Computed values

| formula | space group | system | theory | result |
|---|---|---|---|---|
| Fe3Al2 | Fdd2 | -2.4% biaxial strain in the (010) plane, other dimensions held | PBEsol+DMFT | γel 44.510 mJ/(mol K²) |
| hexagonal Ti6Al2P | P-62m, hexagonal | - | DFT (r2SCAN) | convex hull distance ΔE_hull 19 meV atom⁻¹; cohesion energy 4.90 eV/atom; D(EF) 0.61 per eV per atom; unenhanced Sommerfeld coefficient γ 12.96 mJ/(mol K²); crystal density 4.24 g/cm3 |
| monoclinic K2AuAsS4 | P21/m, monoclinic | - | r²SCAN+rVV10 | Cv (T = 50 K) 77.6 J/(mol K); Cv (T = 100 K) 126.4 J/(mol K); Cv (T = 200 K) 168.0 J/(mol K); Cv (T = 298 K) 183.2 J/(mol K); Cv (T = 600 K) 195.2 J/(mol K); Cv (T = 1000 K) 197.6 J/(mol K) |
| tetragonal ordered Hf1.5Ti0.5Rh | P4mm, tetragonal | - | PBEsol+DMFT | γel 5.553 mJ/(mol K²) |
| MnUO4 | Imma | - | r²SCAN+U | Cv (T = 50 K) 21.0 J/(mol K); Cv (T = 100 K) 56.4 J/(mol K); Cv (T = 200 K) 100.8 J/(mol K); Cv (T = 298 K) 121.8 J/(mol K); Cv (T = 600 K) 141.0 J/(mol K); Cv (T = 1000 K) 146.4 J/(mol K) |
| orthorhombic SrTaO3 | Pnma, orthorhombic | - | DFT (r2SCAN) | phonon entropy Sph(50 K) 10.0 J/(mol K); phonon entropy Sph(100 K) 35.0 J/(mol K); phonon entropy Sph(200 K) 82.0 J/(mol K); phonon entropy Sph(298 K) 119.0 J/(mol K); phonon entropy Sph(600 K) 196.5 J/(mol K); phonon entropy Sph(1000 K) 257.5 J/(mol K) |
| LiPbNp2O8 | C2/m | - | DFT (r2SCAN) | convex hull distance ΔE_hull 116 meV atom⁻¹; cohesion energy 5.43 eV/atom; D(EF) 0.59 per eV per atom; unenhanced Sommerfeld coefficient γ 16.6 mJ/(mol K²); crystal density 7.58 g/cm3; formation energy with SOC -2.462 eV/atom |
| Ti12In3Sb | Pmmm | - | DFT (r2SCAN) | convex hull distance ΔE_hull 13 meV atom⁻¹; cohesion energy 4.37 eV/atom; D(EF) 0.96 per eV per atom; unenhanced Sommerfeld coefficient γ 36.2 mJ/(mol K²); crystal density 5.99 g/cm3; formation energy with SOC -0.247 eV/atom |